At the HSE06 + spin-orbit coupling level, an In$_{0.3125}$Ga$_{0.6875}$As$_{0.8125}$Sb$_{0.1875}$/In$_{0.375}$Al$_{0.25}$Ga$_{0.375}$As heterostructure grown on InP(001) shows a ΔE$_c$ (In$_{0.375}$Al$_{0.25}$Ga$_{0.375}$As relative to In$_{0.3125}$Ga$_{0.6875}$As$_{0.8125}$Sb$_{0.1875}$) of 0.183 eV, a ΔE$_v$ (In$_{0.3125}$Ga$_{0.6875}$As$_{0.8125}$Sb$_{0.1875}$ relative to In$_{0.375}$Al$_{0.25}$Ga$_{0.375}$As) of 0.302 eV, a calculated energy gap of In$_{0.3125}$Ga$_{0.6875}$As$_{0.8125}$Sb$_{0.1875}$ of 0.513 eV and a calculated energy gap of In$_{0.375}$Al$_{0.25}$Ga$_{0.375}$As of 0.997 eV.
According to HSE06 + spin-orbit coupling, a Cd$_{0.875}$Mg$_{0.125}$Se/ZnSe$_{0.1875}$Te$_{0.8125}$ heterostructure grown on ZnTe(001) has a ΔE$_c$ (ZnSe$_{0.1875}$Te$_{0.8125}$ relative to Cd$_{0.875}$Mg$_{0.125}$Se) of 0.989 eV, a ΔE$_v$ (Cd$_{0.875}$Mg$_{0.125}$Se relative to ZnSe$_{0.1875}$Te$_{0.8125}$) of -0.823 eV, a calculated energy gap of Cd$_{0.875}$Mg$_{0.125}$Se of 1.615 eV and a calculated energy gap of ZnSe$_{0.1875}$Te$_{0.8125}$ of 1.780 eV.
At the HSE06 + spin-orbit coupling level, an In$_{0.8125}$Al$_{0.0625}$Ga$_{0.125}$As/In$_{0.375}$Ga$_{0.625}$As heterostructure grown on InP(001) shows a ΔE$_c$ (In$_{0.375}$Ga$_{0.625}$As relative to In$_{0.8125}$Al$_{0.0625}$Ga$_{0.125}$As) of 0.0779 eV, a ΔE$_v$ (In$_{0.8125}$Al$_{0.0625}$Ga$_{0.125}$As relative to In$_{0.375}$Ga$_{0.625}$As) of 0.00195 eV, a calculated energy gap of In$_{0.8125}$Al$_{0.0625}$Ga$_{0.125}$As of 0.522 eV and a calculated energy gap of In$_{0.375}$Ga$_{0.625}$As of 0.602 eV.
According to HSE06 + spin-orbit coupling, an In$_{0.125}$Ga$_{0.875}$As$_{0.0625}$Sb$_{0.9375}$/In$_{0.4375}$Al$_{0.5625}$As$_{0.25}$Sb$_{0.75}$ heterostructure grown on InAs$_{0.625}$Sb$_{0.375}$(001) has a ΔE$_c$ (In$_{0.4375}$Al$_{0.5625}$As$_{0.25}$Sb$_{0.75}$ relative to In$_{0.125}$Ga$_{0.875}$As$_{0.0625}$Sb$_{0.9375}$) of 0.428 eV, a ΔE$_v$ (In$_{0.125}$Ga$_{0.875}$As$_{0.0625}$Sb$_{0.9375}$ relative to In$_{0.4375}$Al$_{0.5625}$As$_{0.25}$Sb$_{0.75}$) of 0.374 eV, a calculated energy gap of In$_{0.125}$Ga$_{0.875}$As$_{0.0625}$Sb$_{0.9375}$ of 0.159 eV and a calculated energy gap of In$_{0.4375}$Al$_{0.5625}$As$_{0.25}$Sb$_{0.75}$ of 0.961 eV.